Calculated properties

Crystal	Space group	Case	Method	Remark	Result
α-dineodymium trisulfide	-	at 600 K	r²SCAN	-	third- to second-order force ratio F3/F2 in percent at classical thermal displacements 22; percentage of the inverse lifetime of heat-carrying phonons due to four-phonon collisions 8; 100 × κC/(κP + κC) 18
antifluorite dipotassium sulfide	-	hole carriers	r2SCAN + spin-orbit coupling	The holes are so heavy that they may hop rather than move in bands, which the calculation assumes	maximum PF/τ at 300 K 15 ×10¹⁰ W/(m K² s); maximum PF/τ at 600 K 19 ×10¹⁰ W/(m K² s); maximum PF/τ at 900 K 19 ×10¹⁰ W/(m K² s)
interface between largely disordered AlCa and amorphous ZrO2, interfacial oxygen 2 nm⁻²	-	-	r2SCAN with HSE06 band edges	a learned potential made the glass; doubtful	p-type Schottky barrier height 4.464 eV
TmBi2O4Cl	P4/mmm	(001) surface	r2SCAN+rVV10	4f levels left out	surface IP 6.83 eV
Li3AlN2	Ia-3	-	diffusion Monte Carlo on cohesion (with LDA's fixed nodes, against r2SCAN)	-	DMC correction to the cohesive energy 0.03 eV/atom
UBrF2	Cmcm	-	r2SCAN+U	-	magnetisation μ0M 0.44 T
HgCdO2	P63/mmc	-	MACE-MPA-0 (machine-learned potential)	without LO-TO splitting	maximum zone-center phonon frequency (no LO-TO splitting) 653 cm⁻¹
C10H17NO3S	P-1	-	r2SCAN+rVV10	-	computed Eg (direct) 4.36 eV
SnGaAu2Sr	P4/nmm	-	r²SCAN	-	interband part of Im ε(ω) at a photon energy of 3 eV 9.3; interband part of Im ε(ω) at a photon energy of 5 eV 5.8
HfZrPd2Au2In2	P-4m2	-	r²SCAN	-	average QTAIM atomic volume of Hf 13.6 Å³; average QTAIM atomic volume of Zr 14.0 Å³; average QTAIM atomic volume of Pd 20.1 Å³; average QTAIM atomic volume of Au 22.6 Å³; average QTAIM atomic volume of In 17.2 Å³
Rh3Mg2Sb	Cmmm	-	r²SCAN	-	CIE L* 75; CIE a* -1; color parameter b* 2; chroma in the CIE L*a*b* colour space 3
Mn2Ni	Immm	-	r²SCAN	-	net spin moment 0.00 μB/atom
Xe(110) deposited on Ca2SiO4(100)	-	-	r2SCAN+rVV10	-	W_sep 0.171 J/m^2; shortest interatomic distance across the interface 3.37 angstrom; interface dipole barrier -0.0169 eV
PbMoF5	C2/c	-	HSE06	-	largest absolute integrated magnetization in any Mo atomic sphere 1.71 μB
SrHfO3	Pnma	holes	r2SCAN + spin-orbit coupling	-	absolute Seebeck coefficient S(T = 900 K) at doping level N = 1e+18 cm⁻³ 902 μV K⁻¹; absolute Seebeck coefficient S(T = 900 K) at doping level N = 1e+19 cm⁻³ 703 μV K⁻¹; absolute Seebeck coefficient S(T = 900 K) at doping level N = 1e+20 cm⁻³ 505 μV K⁻¹; absolute Seebeck coefficient S(T = 900 K) at doping level N = 1e+21 cm⁻³ 308 μV K⁻¹
amorphous In2O3-ZnO-WO3 (33.8 mol% ZnO and 19.1 mol% WO3, balance In2O3)	-	-	r2SCAN with HSE06's shift	a learned potential made the glass	computed optical gap E_opt from Tauc extrapolation 2.916 eV; real part of the refractive index at 633 nm 2.119